Compound & Symmetry & Theory & Unit cell volume (Z = 2) [Å³] \\
\hline
Fe2Ti4As3 & Amm2 & r2SCAN & 263.5 \\